Calculated properties

Formula  Symmetry  Method  Result
NpOSe  P4/nmm  r2SCAN  unit cell volume 106.3 Å³; number of atoms in the cell 6
Cs₂LiGeCl₅  Cmc2₁, No. 36  r²SCAN+rVV10  unit cell volume 1085 Å³; number of formula units Z 4